DFT results

[r²SCAN] BaIrGe3 in I4mm: volume of the conventional unit cell (Z = 2) = 213.2 Å³
[GGA-PBEsol] titanium monosilicide in P63/mmc: volume of the conventional unit cell (Z = 2) = 65.87 Å³